formula; symmetry; functional; remark; result
rhombohedral manganese tungsten oxide Mn3WO6; R-3; r2SCAN; not the ground state; "cell volume V (hexagonal axes, Z = 6) 711.1 Å³; volume per atom 11.85 Å³"
hexagonal LiCaBi intermetallic; P6_3/mmc; LDA; -; cell volume V (6 atoms) 145.0 Å³
orthorhombic H2HgNBr; Pmma; LDA; -; "cell volume V (Z = 2) 150.8 Å³; volume per atom 15.08 Å³"
tetragonal Ta3Ag3Sn2 intermetallic; P4mm; PET-OMat-S (machine-learned potential); -; cell volume V (8 atoms) 152.5 Å³